First-principles data

According to r2SCAN shifted to the HSE06 gap with spin–orbit coupling, Bi2 O6 Sr1 Zr1 (R3) has a static index of refraction (electronic only) of 2.27, an optical dielectric constant of 5.15, a refractive index at 589 nm of 2.38, a long-wavelength refractive-index anisotropy of 0.071, a birefringence Δn at 589 nm of 0.093 and an Abbe number of 15.
At the DFT-PBEsol level, CsBeAs (P63/mmc) shows a calculated E_gap of 0.3 eV.
According to DFT (r2SCAN), Am1 F7 Pb1 (P2₁) has a net spin moment of 0.0 Bohr magnetons per atom.
According to r2SCAN+U, O5 P1 Rb1 V1 (P2₁2₁2₁) has an rms vibrational amplitude of Rb in the a direction at 298 K of 0.110 Å, an rms displacement of Rb along the b axis at 298 K of 0.139 Å, a √⟨u_c²⟩ of Rb at 298 K of 0.137 Å, an rms vibrational amplitude of V in the a direction at 298 K of 0.096 Å, an rms displacement of V along the b axis at 298 K of 0.092 Å and a √⟨u_c²⟩ of V at 298 K of 0.097 Å.
At the r2SCAN+rVV10 level, La1 Sb3 Te6 (P2₁/m) shows a compression modulus of 29 GPa.
At the r2SCAN+rVV10 with HSE06 band edges level, a substitutional Cd impurity at the Cu site in C2 Cu1 N3 (Cmcm) shows a zero-phonon transition energy for hole capture by the q = 0 defect of 2.26 eV, a relaxation energy for hole capture in charge state 0 of 0.56 eV, an average phonon energy for hole capture in charge state 0 of 60 meV, a crossing-point barrier for nonradiative multiphonon hole capture by the center in charge state 0 of 1.31 eV, a PL band maximum ħω_max for radiative capture of a VBM hole in charge state 0 of 1.70 eV and an emission linewidth at 300 K for hole capture by the 0 charge state of 0.47 eV.
At the DFT (r2SCAN) level, Ga2 La1 Y1 Zn2 (P3̄m1) shows a reflectivity for light of wavelength 450 nm of 41 %, a reflectivity for light of wavelength 550 nm of 48 %, a reflectivity for light of wavelength 633 nm of 50 % and a reflectivity for light of wavelength 650 nm of 51 %.
At the DFT-PBEsol level, Mn1 Si2 (I4/mmm) shows a mean atomic volume of 12 A^3/atom.
At the r2SCAN+rVV10 level, Cl6 I2 Se1 (C2/c) shows a Bader volume averaged over Se sites of 16.4 Å3, a Bader volume averaged over I sites of 39.4 Å3 and a Bader volume averaged over Cl sites of 30.4 Å3.
According to DFT (LDA), InAl2P2As (I-4m2) has a C13 of 59.17 GPa, a C33 of 113.2 GPa, a C44 of 53.64 GPa, a Hill-averaged Poisson ratio of 0.274, a theoretical Vickers hardness (Hv, empirical model) of 6.248 GPa and a polycrystalline P-wave velocity of 5.922 km/s.
According to DFT (r2SCAN), Ge1 Mg1 Y1 (Pnma) has a net spin moment of 0.2 Bohr magnetons per atom.
At the r2SCAN+rVV10 level, the (221) face of Hf2 In1 Nb1 (Cmcm) shows a vacuum work function of 4.4 eV.
At the HSE06+BSE level, C8H10N2O6 (P1) shows a binding energy of the lowest Q = 0 exciton of 2.429 eV.
According to r2SCAN+U, the (102̄) face of Mn1 O11 P4 (P2₁/c) has a surface energy σ of 0.5 J/m².
At the r2SCAN+U level, Fe2 O12 S4 Sr1 (P2/m) (calculated at 300 K) shows a κL,a of 2.7 W m⁻¹ K⁻¹, a κL,b of 4.7 W m⁻¹ K⁻¹ and a κL,c of 2.6 W m⁻¹ K⁻¹.
At the PET-MAD-S 1.6 (machine-learned potential) level, the (100) face of In1 Mg2 Na1 Se4 (I4̄2m) (thickness t = 9.4 Å) shows a surface energy σ of 0.7 J/m².